Simulation summary

Crystal; Symmetry; Theory; Net moment [μB per atom]
Pd4Te3; R-3m; r2SCAN+rVV10; 0.0